Computed values

## Ru5 Sc2 Si2 W1 (P4/mbm, no. 127)
r²SCAN results
interband ε2 (3 eV): 27
interband ε2 (5 eV): 13

## AsTe2 (P-3m1)
r²SCAN+rVV10 results
interband ε2 (0.5 eV): 106
interband ε2 (0.75 eV): 100
interband ε2 (1 eV): 38
interband ε2 (1.25 eV): 29
interband ε2 (1.5 eV): 25
interband ε2 (2 eV): 12

## Ag1 Al4 Y5 (P4/mmm, no. 123)
r²SCAN results
interband ε2 (0.5 eV): 34
interband ε2 (0.75 eV): 24
interband ε2 (1 eV): 28
interband ε2 (1.25 eV): 26
interband ε2 (1.5 eV): 35
interband ε2 (2 eV): 27

## Ba2Sc2Si2O (I4/mmm)
r²SCAN+rVV10 results
interband ε2 (0.5 eV): 19
interband ε2 (0.75 eV): 19
interband ε2 (1 eV): 14
interband ε2 (1.25 eV): 12
interband ε2 (1.5 eV): 15
interband ε2 (2 eV): 9.6

## YAu3Al (P21/m)
r²SCAN results
interband ε2 (0.5 eV): 83
interband ε2 (0.75 eV): 52
interband ε2 (1 eV): 44
interband ε2 (1.25 eV): 36
interband ε2 (1.5 eV): 28
interband ε2 (2 eV): 19

## ordered Ta0.5Nb0.5P (Imm2, no. 44)
r²SCAN results
interband ε2 (3 eV): 16
interband ε2 (5 eV): 14

## CaMg2Au2Zn2 (R-3m)
r²SCAN results
interband ε2 (3 eV): 7.6
interband ε2 (5 eV): 5.6

## Cu2 Pt6 Rh1 (P4_2/mnm, no. 136)
r²SCAN results
interband ε2 (3 eV): 13
interband ε2 (5 eV): 4.8